Sr4Ti2MoRuO12 [I4/mmm]
functional: HSE06
unit cell volume: 481.0 Å³
number of formula units Z: 2

BaSrRu₂O₆ [Amm2, no. 38]
functional: GGA-PBE
unit-cell volume (20 atoms): 259.0 Å³

PdPt₃ [Pm-3m, no. 221]
functional: GGA-PBEsol
unit cell volume: 59.45 Å³
number of atoms in the cell: 4
volume per atom: 14.86 Å³

In2SeS [R3m]
functional: PET-OMat-S+D3(BJ) (machine-learned potential)
volume of the conventional unit cell (hexagonal axes): 333.3 Å³
number of formula units Z: 3

palladium(II) acetate [P2₁/m, no. 11]
functional: r2SCAN+rVV10
volume of the conventional unit cell: 324.6 Å³
number of atoms in the cell: 30
volume per atom: 10.82 Å³

KTlAl₂As₄S₁₀ [P1, no. 1]
functional: r²SCAN
cell volume: 462.8 Å³
number of formula units Z: 1
volume per atom: 25.71 Å³

Sn3Ni2 [P-3m1]
functional: PET-OMat-S (machine-learned potential)
unit cell volume: 97.26 Å³
number of formula units Z: 1

Zr₂Rh₂BiSb [P-4m2, no. 115]
functional: PET-OMat-S (machine-learned potential)
unit-cell volume: 130.2 Å³
number of formula units Z: 1